DFT results

formula & space group & case & functional & computed band gap [eV] \\
\hline
Pt₃TeSe₃S₂ & Cm & -1.5% equibiaxial strain in (010) & hybrid DFT (HSE06) & 0.0 \\
strontium copper oxide (Sr₂Cu₃O₅) & Cmmm & - & hybrid DFT (HSE06) & 2.6 \\
rubidium lithium protactinium sulfide (RbLiPa₂S₅) & I4/mcm & - & hybrid DFT (HSE06) & 0.8 \\
manganese platinum boride (Mn₂Pt₆B) & Fm3̄m & - & DFT (r2SCAN) & 0.0 \\
Mg-Ti-Ni compound MgTiNi₂ & Fm3̄m & constrained to the MgZrNi₂ lattice & LDA (VWN) & 0.0 \\
sodium yttrium vanadium fluoride (Na₂YVF₈) & Cmmm & - & hybrid DFT (HSE06) & 3.7 \\
silver copper iodide (AgCu₂I₄) & P4̄2m & - & optB86b-vdW & 0.0 \\
thallium ruthenium oxide (Tl₂Ru₂O₇) & Fd3̄m & - & DFT (PBEsol) & 0.0 \\